DFT results

CuTeSe3 [P-1] by r2SCAN+rVV10 → elastic modulus c11 33.1 GPa, elastic modulus c12 22.4 GPa, elastic modulus c13 19.9 GPa, elastic modulus c22 44.0 GPa, elastic modulus c23 13.5 GPa, elastic modulus c33 28.8 GPa